Calculated properties

SevenNet-0 (machine-learned potential) gives CsCdAs (P4/nmm) a minimum optical phonon frequency ω_min at the Γ point (imaginary modes negative) of 32.27 cm^-1.
DFT (PBEsol) predicts that CaAu2AgAl2 (P-3m1) (remark: without LO-TO splitting) has a highest-frequency Γ mode without LO–TO splitting of 276 cm^-1.
r2SCAN+U gives MgCoTeO6 (P312) an occupation n_2p per O atom of 5.0 and a band center ε_2p − E_VBM of occupied O states of -2.78 eV.
r2SCAN+rVV10 gives orthorhombic MoO3(100) with a rhombohedral Ti5Al2C3(0001) overlayer (remark: this method failed a lab check: work of separation) an ideal work of separation (W_sep) of 4.90 J/m^2.
r2SCAN meta-GGA predicts that potassium fluoroboratoberyllate (R-3c) has a phonon free energy at 50 K of 98 meV atom⁻¹, a phonon free energy at 100 K of 96 meV atom⁻¹, a phonon free energy at 200 K of 88 meV atom⁻¹, a phonon free energy at 298 K of 73 meV atom⁻¹, a phonon free energy at 600 K of -1 meV atom⁻¹ and a phonon free energy at 1000 K of -149 meV atom⁻¹.
r2SCAN meta-GGA predicts that Sr2LaAg (P4mm) has a magnetic moment per atom of 0.17 Bohr magnetons per atom.
r2SCAN meta-GGA gives the (100) surface plane of Na5VO5 (Pbcm) (top layer half a plane of Na2O2, then 2 O) a surface energy of 0.64 J/m^2.
r2SCAN meta-GGA predicts that CaY2CuAu2In3 (Amm2) has an absorption cross section per unit volume of a small sphere in water from 400 to 700 nm of 19 μm²/μm³ and an absorption cross section per unit volume of a small sphere in water from 700 to 1350 nm of 4.1 μm²/μm³.
evGW0 from r2SCAN gives Cs2In2O3 (R32) a minimum direct band gap (evGW0) of 2.89 eV.
HSE06 hybrid DFT predicts that GdCl2 (R3m) has a theoretical energy gap of 1.25 eV.
r2SCAN+U predicts that TiV3O9 (Cc) has a stiffness matrix element C44 of 19.7 GPa, a stiffness matrix element C55 of 41.5 GPa, a stiffness matrix element C66 of 40.3 GPa, a stiffness matrix element C15 of -8.2 GPa, a stiffness matrix element C25 of 4.9 GPa and a stiffness matrix element C35 of 10.8 GPa.
DFT-LDA gives PdNi4Cu4In3 (P3m1) an electronic density of states near the Fermi level (within about 0.4 eV) of 0.540 states/eV per atom.
r2SCAN meta-GGA gives a cadmium-for-bismuth substitution in eulytine (bismuth orthosilicate) (1/8 substitution) a lattice parameter along the a axis of 10.26 angstrom, a mean distance between the dopant and its 3 nearest neighbours of 2.259 angstrom and an atomic volume change ΔΩ/Ω_0 of -1.550 %.
DFT (PBEsol) gives NaFeAlH6 (P312) (biaxial ε_∥ = +0.75%, (0001) plane) an E_strain of 0.399 meV atom⁻¹ and a mean in-plane stress (negative in compression) of 1.307 GPa.
DFT-LDA predicts that ordered Sn0.5Ge0.5Te (P4/mmm) (remark: doubtful: the cell and its end members may not have kept one structure) has a formation energy referenced to the Fm-3m phases of SnTe and GeTe of 28.96 meV atom⁻¹.
mTASK gives BaSr2Bi2 (P-3m1) a hole effective mass (harmonic mean over directions) of 0.371 m0.